Computed values

Cr2Rh6Pd (C2/m) by r²SCAN -> energy above hull 69 meV/atom, cohesive energy 4.93 eV/atom, states at Fermi level 0.92 per eV per atom, unenhanced Sommerfeld coefficient 19.53 mJ/(mol K²), density 11.03 g/cm³
MnNb2Ta2 (I4/mmm, no. 139) by r²SCAN -> energy above hull 55 meV/atom, cohesive energy 6.40 eV/atom, states at Fermi level 0.75 per eV per atom, unenhanced Sommerfeld coefficient 8.90 mJ/(mol K²), density 12.18 g/cm³, formation energy with spin-orbit coupling -0.007 eV/atom
In5LaCa4 (P4/mmm, no. 123) by r²SCAN -> energy above hull 10 meV/atom, cohesive energy 3.02 eV/atom, states at Fermi level 0.49 per eV per atom, unenhanced Sommerfeld coefficient 11.5 mJ/(mol K²), density 5.03 g/cm³
Co4LaSi4 (I4/m, no. 87) by r²SCAN -> energy above hull 72 meV/atom, cohesive energy 5.12 eV/atom, states at Fermi level 0.28 per eV per atom, unenhanced Sommerfeld coefficient 5.94 mJ/(mol K²), density 6.31 g/cm³
Au5Pd2Li (I4/mmm, no. 139) by r²SCAN -> energy above hull 25 meV/atom, cohesive energy 3.59 eV/atom, states at Fermi level 0.28 per eV per atom, unenhanced Sommerfeld coefficient 5.28 mJ/(mol K²), density 15.22 g/cm³, formation energy with spin-orbit coupling -0.230 eV/atom
Al8Pt3Sr2 (P42/nmc, no. 137) by r²SCAN -> energy above hull 0.0 meV/atom, cohesive energy 4.67 eV/atom, states at Fermi level 0.24 per eV per atom, unenhanced Sommerfeld coefficient 7.4 mJ/(mol K²), density 6.67 g/cm³, formation energy with spin-orbit coupling -0.870 eV/atom
Au4Y3La3 (Amm2, no. 38) by r²SCAN -> energy above hull 43 meV/atom, cohesive energy 4.52 eV/atom, states at Fermi level 0.94 per eV per atom, unenhanced Sommerfeld coefficient 22.1 mJ/(mol K²), density 8.88 g/cm³, formation energy with spin-orbit coupling -0.761 eV/atom
Al2Fe8Si (C2/m, no. 12) by r²SCAN -> energy above hull 41 meV/atom, cohesive energy 4.64 eV/atom, states at Fermi level 0.58 per eV per atom, unenhanced Sommerfeld coefficient 15.2 mJ/(mol K²), density 6.66 g/cm³
AgSeO3 (P21/m, no. 11) by r2SCAN+rVV10 -> energy above hull 125 meV/atom, cohesive energy 3.38 eV/atom, states at Fermi level 0.35 per eV per atom, unenhanced Sommerfeld coefficient 4.10 mJ/(mol K²), density 5.55 g/cm³
Ti2IrSe6 (C2/m) by r2SCAN+rVV10 -> energy above hull 36 meV/atom, cohesive energy 4.71 eV/atom, states at Fermi level 0.23 per eV per atom, unenhanced Sommerfeld coefficient 4.95 mJ/(mol K²), density 6.47 g/cm³, formation energy with spin-orbit coupling -0.970 eV/atom
Y7Ni3 (P63mc) by r²SCAN -> energy above hull 27 meV/atom, cohesive energy 4.49 eV/atom, states at Fermi level 1.20 per eV per atom, unenhanced Sommerfeld coefficient 28.3 mJ/(mol K²), density 5.23 g/cm³
Ti3V2Zn (P4/mmm) by r²SCAN -> energy above hull 0.0 meV/atom, cohesive energy 4.27 eV/atom, states at Fermi level 0.38 per eV per atom, unenhanced Sommerfeld coefficient 5.34 mJ/(mol K²), density 5.41 g/cm³